| compound | space group | method | mean phonon frequency (Tl) [cm-1] | mean phonon frequency (Tb) [cm-1] | mean phonon frequency (Te) [cm-1] |
|---|---|---|---|---|---|
| TlTbTe2 | R-3m | r2SCAN+rVV10 | 44 | 94 | 95 |